Calculated properties

Calculations on CaLaMg<sub>4</sub>Pt<sub>2</sub> in Amm2 with DFT-r2SCAN yield a quadrupole coupling size (La) of 38.4 MHz and a highest NQR line (La) of 8.13 MHz. With DFT-r2SCAN, we obtain for LaBS<sub>3</sub> in Pna2<sub>1</sub> a quadrupole coupling size (B) of 2.44 MHz and a highest NQR line (B) of 1.22 MHz. With r2SCAN+U, we obtain for Ac2MnScO6 in P4/mmm a quadrupole coupling size (Sc) of 15.1 MHz, a highest NQR line (Sc) of 3.23 MHz, a field gradient Vzz (Ac) of 0.07 ×10²¹ V/m² and a field gradient's asymmetry (Ac) of 0.00. Calculations on UTaB<sub>4</sub> in P6/mmm with DFT-r2SCAN yield a quadrupole coupling size (B) of 0.101 MHz and a highest NQR line (B) of 0.051 MHz. Calculations on LaCuGaAl<sub>2</sub> in Imm2 with DFT-r2SCAN yield a quadrupole coupling size (Cu) of 1.51 MHz, a highest NQR line (Cu) of 0.772 MHz, a field gradient Vzz (Ga) of 5.01 ×10²¹ V/m², a field gradient's asymmetry (Ga) of 0.98, a quadrupole coupling size (Ga) of 20.7 MHz and a highest NQR line (Ga) of 11.9 MHz. With DFT-r2SCAN, we obtain for tetragonal TbCo2B2 in I4/mmm a quadrupole coupling size (B) of 0.960 MHz and a highest NQR line (B) of 0.480 MHz. Calculations on LaIrSb in P-62m with DFT-r2SCAN yield a quadrupole coupling size (Sb) of 176 MHz and a highest NQR line (Sb) of 52.3 MHz. With DFT-r2SCAN, we obtain for Ca<sub>3</sub>GaAlSn<sub>2</sub> in Imm2 a quadrupole coupling size (Al) of 5.28 MHz and a highest NQR line (Al) of 1.54 MHz.